Calculations on a neutral O vacancy in SrRu3O9 (P21/m) (O-rich) with r²SCAN yield a formation energy of 0.82 eV.

With MACE-MPA-0+D3(BJ) (machine-learned potential), we obtain for a neutral Zn-on-Cd antisite defect in CdZnGeO₄ (Cmcm, No. 63) (pure-element reservoirs, 28-atom supercell) a formation energy of -0.13 eV.

With r²SCAN, we obtain for a neutral O-site vacancy in bismuth iridate pyrochlore (O-rich conditions) a formation energy of 1.67 eV.

Calculations on a neutral Ga-on-In antisite defect in In₂Ga₃As₃Sb₂ (Cm, No. 8) (pure-element reservoirs, 30-atom supercell) with rev-vdW-DF2 (remark: doubtful: it includes the strain energy of another functional's geometry) yield a formation energy of -0.30 eV.

With MACE-MPA-0 (machine-learned potential), we obtain for a neutral U vacancy in UAs (Fm-3m) (32-atom cell, As-rich) a formation energy of 0.95 eV.

Calculations on a neutral S-site vacancy (site 1 of 2) in Y₆BiAs₂S₃ (P1̄, No. 2) (pure-element reservoirs, 36-atom supercell) with r²SCAN yield a formation energy of 4.83 eV.

With r²SCAN, we obtain for a neutral O vacancy in BaIrO3 (C2/c) (site 8f at 0.28 0.24 0.74, O-rich) a formation energy of 2.76 eV.

Calculations on a neutral Al-on-Ca antisite defect in Ca₂PdAl₃ (R3̄m, No. 166) (pure-element reservoirs, 24-atom supercell) with HSE06 (remark: doubtful: it includes the strain energy of another functional's geometry) yield a formation energy of 1.25 eV.

With PBEsol, we obtain for neutral interstitial Cl in CsMnBiCl₆ (P312, No. 149) (pure-element reservoirs, 27-atom supercell) a formation energy of -0.50 eV.

Calculations on neutral interstitial C in Ti₃PtC₂ (P6₃/mmc, No. 194) (pure-element reservoirs, 48-atom supercell) with PBEsol yield a formation energy of 0.60 eV.

With PBEsol, we obtain for a neutral H interstitial in Y8PtSe3S4 (R-3m) (32-atom cell, from the pure elements) a formation energy of -0.27 eV.

Calculations on neutral interstitial C in Hf₅Nb₃CN₇ (Pm, No. 6) (pure-element reservoirs, 32-atom supercell) with HSE06 (remark: doubtful: it includes the strain energy of another functional's geometry) yield a formation energy of 4.67 eV.